First-principles data

With r²SCAN, we obtain for Mg5IrPd4 (P4/mmm) a volume of the conventional unit cell (Z = 1) of 154.6 Å³ and a volume per atom of 15.46 Å³.
Calculations on SbBPAs (R3m) with BEEF-vdW yield a volume of the conventional unit cell (hexagonal axes, 12 atoms) of 232.1 Å³.
With GGA-PBE, we obtain for wurtzite CdSe (P6_3mc, no. 186) a volume of the conventional unit cell of 119.7 Å³ and a number of atoms in the cell of 4.
With r²SCAN, we obtain for triclinic HgGaAlTeSe3 (P1, no. 1) a volume of the conventional unit cell of 195.3 Å³ and a number of atoms in the cell of 7.
With WC, we obtain for monoclinic Y4N2STeSe (Cm, no. 8) a volume of the conventional unit cell of 401.8 Å³ and a number of formula units Z of 2.
Calculations on monoclinic Ac4AsPH4Br2 (C2/m, no. 12) with LDA yield a volume of the conventional unit cell of 508.9 Å³ and a number of atoms in the cell of 24.
With HSE12s, we obtain for triclinic PtFe5 (P-1, no. 2) (remark: doubtful: the cell isn't fully relaxed) a volume of the conventional unit cell of 84.51 Å³, a number of formula units Z of 1 and a volume per atom of 14.09 Å³.
Calculations on monoclinic CsRbAs2H2 (Cm, no. 8) with r²SCAN yield a volume of the conventional unit cell of 337.4 Å³ and a number of formula units Z of 2.
Calculations on trigonal HfZrTiSe6 (P3m1, no. 156) with rev-vdW-DF2 yield a volume of the conventional unit cell (Z = 1) of 213.9 Å³.
Calculations on Mg2La2BiSbO (Cmcm) with HSE yield a volume of the conventional unit cell of 664.7 Å³ and a number of atoms in the cell of 28.
Calculations on Ir7Rh3 (C2/m) with r²SCAN yield a volume of the conventional unit cell (Z = 2) of 280.9 Å³.
With PET-OMAD-S (machine-learned potential), we obtain for rhombohedral HfZrSe4 (R-3m, no. 166) a volume of the conventional unit cell (hexagonal axes) of 380.3 Å³ and a number of atoms in the cell of 18.
Calculations on monoclinic PtSSe (P2_1/m, no. 11) with PBE+D3(BJ) yield a volume of the conventional unit cell of 111.1 Å³ and a number of formula units Z of 2.
Calculations on tetragonal Rb2AgBr7 (I4/mmm, no. 139) with MS1 yield a volume of the conventional unit cell (20 atoms) of 756.3 Å³.
With GGA-PBE, we obtain for orthorhombic Ge2Si (Pmn2_1, no. 31) a volume of the conventional unit cell of 272.0 Å³ and a number of atoms in the cell of 12.
Calculations on rhombohedral Ba2ZnTeO6 (R-3m, no. 166) with HSE yield a volume of the conventional unit cell (hexagonal axes, 60 atoms) of 845.0 Å³.
With GGA-PBE, we obtain for rhombohedral ScInO3 (R32, no. 155) a volume of the conventional unit cell (hexagonal axes) of 376.4 Å³ and a number of atoms in the cell of 30.
Calculations on orthorhombic PbSnS2 (Pmm2, no. 25) with LAK (remark: doubtful: the cell may not be fully relaxed) yield a volume of the conventional unit cell (4 atoms) of 111.4 Å³.
Calculations on tetragonal Hf2Ti2CN3 (P4mm, no. 99) with revTPSS yield a volume of the conventional unit cell of 86.21 Å³ and a number of atoms in the cell of 8.
Calculations on trigonal ZrSnSe3 (P3m1, no. 156) with r2SCAN+rVV10 yield a volume of the conventional unit cell (Z = 1) of 137.3 Å³.
Calculations on tetragonal Hf2Ge (I4/mcm, no. 140) with HSE yield a volume of the conventional unit cell of 232.0 Å³, a number of formula units Z of 4 and a volume per atom of 19.34 Å³.
With HSE, we obtain for post-perovskite CaSnO3 a volume of the conventional unit cell of 243.4 Å³ and a number of formula units Z of 4.
Calculations on cubic perovskite PbGeO3 with vdW-DF2 yield a volume of the conventional unit cell (Z = 1) of 65.42 Å³.
With GGA-PBEsol, we obtain for TiCo2Al (P4/mmm) a volume of the conventional unit cell of 47.70 Å³ and a number of atoms in the cell of 4.